Computed values

orthorhombic In₁₁Zr₄Sc₉ in Cmmm
functional: DFT (r2SCAN)
hull distance: 68 meV atom⁻¹
E_coh per atom: 4.00 eV/atom
electronic density of states at the Fermi level N(EF): 0.48 per eV per atom
bare linear specific-heat coefficient γb: 27.4 mJ/(mol K²)
crystal density: 6.27 g/cm3

rhombohedral TlMn₃C₄O₁₂ in R32
functional: r2SCAN+U
hull distance: 36 meV atom⁻¹
electronic density of states at the Fermi level N(EF): 0.05 per eV per atom
bare linear specific-heat coefficient γb: 2.2 mJ/(mol K²)
crystal density: 4.46 g/cm3
ΔHf (incl. SOC): -1.674 eV/atom

rhombohedral In₂ZnCoLa₆ in R3̄
functional: DFT (r2SCAN)
hull distance: 88 meV atom⁻¹
E_coh per atom: 3.76 eV/atom
electronic density of states at the Fermi level N(EF): 0.60 per eV per atom
bare linear specific-heat coefficient γb: 14.1 mJ/(mol K²)
crystal density: 6.77 g/cm3

tetragonal ZnNi₂Cr in P4/mmm
functional: DFT (r2SCAN)
hull distance: 6 meV atom⁻¹
E_coh per atom: 3.69 eV/atom
electronic density of states at the Fermi level N(EF): 0.68 per eV per atom
bare linear specific-heat coefficient γb: 6.40 mJ/(mol K²)
crystal density: 8.39 g/cm3

rhombohedral Np₃DyCs₂O₁₂ in R3̄m
functional: DFT (r2SCAN)
remark: 4f levels left out
hull distance: 9 meV atom⁻¹
electronic density of states at the Fermi level N(EF): 0.75 per eV per atom
bare linear specific-heat coefficient γb: 31.9 mJ/(mol K²)
crystal density: 6.51 g/cm3
net non-4f magnetic moment: 2 μB per formula unit

cubic CuRhHfSc in F4̄3m
functional: DFT (r2SCAN)
hull distance: 50 meV atom⁻¹
E_coh per atom: 5.51 eV/atom
electronic density of states at the Fermi level N(EF): 0.64 per eV per atom
bare linear specific-heat coefficient γb: 6.08 mJ/(mol K²)
crystal density: 9.57 g/cm3
ΔHf (incl. SOC): -0.578 eV/atom

hexagonal PdYAs in P6̄2m
functional: DFT (r2SCAN)
hull distance: 13 meV atom⁻¹
E_coh per atom: 4.99 eV/atom
electronic density of states at the Fermi level N(EF): 0.11 per eV per atom
bare linear specific-heat coefficient γb: 0.75 mJ/(mol K²)
crystal density: 7.73 g/cm3

La2AlSn2 in Immm
functional: DFT (r2SCAN)
hull distance: 69 meV atom⁻¹
E_coh per atom: 4.31 eV/atom
electronic density of states at the Fermi level N(EF): 0.39 per eV per atom
bare linear specific-heat coefficient γb: 4.65 mJ/(mol K²)
crystal density: 6.24 g/cm3
ΔHf (incl. SOC): -0.715 eV/atom